First-principles data

With r²SCAN, we obtain for Sr₂Cu₃O₅ (#65) ((010) in-plane biaxial strain of +2%) a longest Sr bond length in the first coordination shell of 2.669 Å and an out-of-plane strain normal to (010) of -1.341 %.